Sr2GdCu2GaO7 [Ima2]; r²SCAN and HSE06; maximum thickness-shear-mode (TSM) coupling coefficient k²: 1.4 %; maximum effective transverse piezoelectric coefficient e$_{31}$,f: 0.46 C m⁻²; energy-harvesting figure of merit FOM_max: 1.5 GPa
half-Heusler BiPdSc; DFT-r2SCAN; maximum thickness-shear-mode (TSM) coupling coefficient k²: 0.2 %; maximum effective transverse piezoelectric coefficient e$_{31}$,f: 0.17 C m⁻²; energy-harvesting figure of merit FOM_max: 0.13 GPa
HgTe$_{2}$Zn [Pmn2$_{1}$]; r²SCAN+rVV10 and r²SCAN; maximum thickness-shear-mode (TSM) coupling coefficient k²: 0.5 %; maximum effective transverse piezoelectric coefficient e$_{31}$,f: 0.13 C m⁻²; energy-harvesting figure of merit FOM_max: 0.13 GPa
BaCuFeLuO$_{5}$ [P4mm]; r²SCAN+U and HSE06; maximum thickness-shear-mode (TSM) coupling coefficient k²: 15.4 %; maximum effective transverse piezoelectric coefficient e$_{31}$,f: 1.44 C m⁻²; energy-harvesting figure of merit FOM_max: 9.7 GPa
AgNi$_{2}$O$_{6}$Ru [R3]; r²SCAN+U and HSE06; maximum thickness-shear-mode (TSM) coupling coefficient k²: 1.0 %; maximum effective transverse piezoelectric coefficient e$_{31}$,f: 0.62 C m⁻²; energy-harvesting figure of merit FOM_max: 1.6 GPa